Computed values

crystal, symmetry, theory, highest principal lattice thermal conductivity (LTC) at 300 K from an r2SCAN phonon BTE calculation [W/(m K)]
Li2ZnSnSe4, I-42m, r2SCAN+rVV10, 11.74
Ra3GaN3, P2_1/c, r2SCAN, 1.30